Simulation summary

Compound & Space group & Theory & Remark & Result \\
\hline
magnesium indium telluride & I-4 & HSE06+SOC & - & intrinsic Seebeck coefficient at 900 K -341 μV/K \\
marcasite-type ruthenium diantimonide & - & r2SCAN+SOC & The undoped crystal's own electrons and holes change the coefficient by 10 μV/K or more up to 10¹⁸ per cm³ at 300 K, up to 10²⁰ at 600 K and up to 10²⁰ at 900 K, and the second set's often at heavier doping and lower temperature too. Those values hang on the gap, and on giving electrons and holes the same relaxation time. HSE06 gives these bands a gap of 0.52 eV & thermoelectric power of the undoped crystal parallel to the c axis at 300 K -57 μV/K; thermoelectric power of the undoped crystal parallel to the c axis at 600 K -27 μV/K; thermoelectric power of the undoped crystal parallel to the c axis at 900 K -20 μV/K \\
Ba4SrTe5 & R-3m & r2SCAN+SOC & - & Seebeck tensor component Saa at 900 K without doping -347 μV/K \\
ZnSe & Fm-3m & r2SCAN+SOC & The undoped crystal's own electrons and holes change the coefficient by 10 μV/K or more up to 10²¹ per cm³ at 300 K, up to 10²¹ at 600 K and up to 10²¹ at 900 K, and the second set's often at heavier doping and lower temperature too. Those values hang on the overlap, and on giving electrons and holes the same relaxation time. r2SCAN can close a real gap. HSE06 gives these bands no gap & intrinsic Seebeck coefficient at 300 K 41 μV/K; intrinsic Seebeck coefficient at 600 K 48 μV/K; intrinsic Seebeck coefficient at 900 K 46 μV/K \\
stibnite diantimony trisulfide & Pnma & HSE06+SOC & - & Seebeck tensor component Saa at 900 K without doping 286 μV/K; thermoelectric power of the undoped crystal parallel to the b axis at 900 K -705 μV/K; thermoelectric power of the undoped crystal parallel to the c axis at 900 K 17 μV/K \\
InHg2AgS4 & I-42m & r2SCAN+SOC & The undoped crystal's own electrons and holes change the coefficient by 10 μV/K or more up to 10¹⁹ per cm³ at 600 K and up to 10²⁰ at 900 K, and the second set's often at heavier doping and lower temperature too. Those values, of which some even have their sign reversed, hang on the gap, and on giving electrons and holes the same relaxation time. r2SCAN usually makes a gap too narrow. HSE06 gives these bands a gap of 0.90 eV & intrinsic Seebeck coefficient at 300 K -338 μV/K; intrinsic Seebeck coefficient at 600 K -171 μV/K; intrinsic Seebeck coefficient at 900 K -121 μV/K \\
cadmium(II) selenide & P63mc & HSE06+SOC & - & intrinsic Seebeck coefficient at 900 K -620 μV/K \\
GaCdNd & P-62m & HSE06 & - & Seebeck tensor component Saa at 300 K without doping -5 μV/K; Seebeck tensor component Saa at 600 K without doping -17 μV/K; Seebeck tensor component Saa at 900 K without doping -29 μV/K; thermoelectric power of the undoped crystal parallel to the c axis at 300 K -17 μV/K; thermoelectric power of the undoped crystal parallel to the c axis at 600 K -26 μV/K; thermoelectric power of the undoped crystal parallel to the c axis at 900 K -22 μV/K \\
orthorhombic inverse perovskite Ca3SiO & Pnma & r2SCAN+SOC & The undoped crystal's own electrons and holes change the coefficient by 10 μV/K or more up to 10¹⁸ per cm³ at 600 K and up to 10¹⁹ at 900 K, and the second set's often at heavier doping and lower temperature too. Those values hang on the gap, and on giving electrons and holes the same relaxation time. r2SCAN usually makes a gap too narrow. HSE06 gives these bands a gap of 0.62 eV & Seebeck tensor component Saa at 300 K without doping -47 μV/K; Seebeck tensor component Saa at 600 K without doping 25 μV/K; Seebeck tensor component Saa at 900 K without doping 42 μV/K \\
TaCuS3 & Pnma & r2SCAN+SOC & The undoped crystal's own electrons and holes change the coefficient by 10 μV/K or more up to 10¹⁹ per cm³ at 600 K and up to 10²⁰ at 900 K, and the second set's often at heavier doping and lower temperature too. Those values, of which some even have their sign reversed, hang on the gap, and on giving electrons and holes the same relaxation time. r2SCAN usually makes a gap too narrow & Seebeck tensor component Saa at 300 K without doping 462 μV/K; Seebeck tensor component Saa at 600 K without doping 314 μV/K; Seebeck tensor component Saa at 900 K without doping 241 μV/K; thermoelectric power of the undoped crystal parallel to the b axis at 300 K -524 μV/K; thermoelectric power of the undoped crystal parallel to the b axis at 600 K -215 μV/K; thermoelectric power of the undoped crystal parallel to the b axis at 900 K -141 μV/K \\
Sr3Si2As4 & C2/c & r2SCAN+SOC & The undoped crystal's own electrons and holes change the coefficient by 10 μV/K or more up to 10¹⁸ per cm³ at 900 K, and the second set's often at heavier doping and lower temperature too. Those values hang on the gap, and on giving electrons and holes the same relaxation time. r2SCAN usually makes a gap too narrow. HSE06 gives these bands a gap of 1.47 eV & intrinsic Seebeck coefficient at 600 K -492 μV/K; intrinsic Seebeck coefficient at 900 K -433 μV/K \\
Be2MgP2 & P-3m1 & HSE06+SOC & - & intrinsic Seebeck coefficient at 600 K -406 μV/K; intrinsic Seebeck coefficient at 900 K -256 μV/K \\
Zn2YbSb2 & P-3m1 & r2SCAN+SOC & The undoped crystal's own electrons and holes change the coefficient by 10 μV/K or more up to 10²¹ per cm³ at 300 K, up to 10²¹ at 600 K and up to 10²¹ at 900 K, and the second set's often at heavier doping and lower temperature too. Those values, of which some even have their sign reversed, hang on the overlap, and on giving electrons and holes the same relaxation time. r2SCAN can close a real gap & Seebeck tensor component Saa at 300 K without doping -49 μV/K; Seebeck tensor component Saa at 600 K without doping -65 μV/K; Seebeck tensor component Saa at 900 K without doping -73 μV/K; thermoelectric power of the undoped crystal parallel to the c axis at 300 K -26 μV/K; thermoelectric power of the undoped crystal parallel to the c axis at 600 K -46 μV/K; thermoelectric power of the undoped crystal parallel to the c axis at 900 K -47 μV/K \\
RhSbAs & P21/c & r2SCAN+SOC & The undoped crystal's own electrons and holes change the coefficient by 10 μV/K or more up to 10¹⁹ per cm³ at 600 K and up to 10²⁰ at 900 K, and the second set's often at heavier doping and lower temperature too. Those values hang on the gap, and on giving electrons and holes the same relaxation time. r2SCAN usually makes a gap too narrow. HSE06 gives these bands a gap of 0.59 eV & undoped Seebeck coefficient along the third-best conducting direction at 300 K 79 μV/K; undoped Seebeck coefficient along the third-best conducting direction at 600 K -7 μV/K; undoped Seebeck coefficient along the third-best conducting direction at 900 K -58 μV/K \\
Ba4Bi2O & P21/m & r2SCAN+SOC & The undoped crystal's own electrons and holes change the coefficient by 10 μV/K or more up to 10¹⁸ per cm³ at 600 K and up to 10¹⁹ at 900 K, and the second set's often at heavier doping and lower temperature too. Those values hang on the gap, and on giving electrons and holes the same relaxation time. r2SCAN usually makes a gap too narrow. HSE06 gives these bands a gap of 0.61 eV & undoped Seebeck coefficient along the third-best conducting direction at 300 K -963 μV/K; undoped Seebeck coefficient along the third-best conducting direction at 600 K -479 μV/K; undoped Seebeck coefficient along the third-best conducting direction at 900 K -305 μV/K \\
hexagonal Li3P & P63/mmc & HSE06+SOC & - & Seebeck tensor component Saa at 900 K without doping -225 μV/K; thermoelectric power of the undoped crystal parallel to the c axis at 900 K -668 μV/K \\